Computed values

amorphous Ta–O (28.6 at.% Ta and 71.4 at.% O), carbon substituting for oxygen by HSE06 (remark: this method failed its lab check; a learned potential made the glass) => standard deviation over sites of the transition level above valence band (+2/+1) 0.24 eV, standard deviation over sites of the transition level above valence band (-1/-2) 0.34 eV, standard deviation over sites of the transition level above valence band (+2/0) 0.39 eV, standard deviation over sites of the transition level above valence band (0/-2) 0.23 eV, standard deviation over sites of the transition level above valence band (+2/-2) 0.25 eV
amorphous Al–N (50 at.% Al and 50 at.% N), copper interstitial defect by HSE06 (remark: this method failed its lab check in oxides; a learned potential made the glass) => standard deviation over sites of the transition level above valence band (+2/+1) 0.41 eV, standard deviation over sites of the transition level above valence band (+1/0) 0.36 eV, standard deviation over sites of the transition level above valence band (0/-1) 0.38 eV, standard deviation over sites of the transition level above valence band (+1/-1) 0.32 eV
amorphous La2O3, interstitial C by HSE06 (remark: this method failed its lab check; a learned potential made the glass) => standard deviation over sites of the transition level above valence band (+2/0) 0.09 eV, standard deviation over sites of the transition level above valence band (-1/-3) 0.18 eV, standard deviation over sites of the transition level above valence band (-2/-4) 0.26 eV, standard deviation over sites of the transition level above valence band (+2/-2) 0.11 eV, standard deviation over sites of the transition level above valence band (+2/-3) 0.17 eV
amorphous Hf–O (33.3 at.% Hf and 66.7 at.% O), silicon substituting for hafnium by HSE06 (remark: this method failed its lab check; a learned potential made the glass; the carrier often lies away from the defect) => standard deviation over sites of the transition level above valence band (0/-1) 0.29 eV, standard deviation over sites of the transition level above valence band (-1/-2) 0.48 eV